Computed values

compound & symmetry & case & theory & result \\
\hline
La3AgSiS7 & #173 & (10-11) surface, terminated by S over a half layer of S, Ag, La (out of LaS) and La2S2 and, on the other side, terminated by S (out of LaS) over a half layer of S, La and SiS & DFT (r2SCAN) & γ_avg 0.69 J m⁻²; energy of occupied surface states above the valence band maximum 0.92 eV; mean direction-averaged surface stress (tensile positive) 0.2 N/m \\
CaY2Al9 & #166 & - & DFT (r2SCAN) & density of states within about 0.4 eV of the Fermi energy 0.441 states/eV per atom \\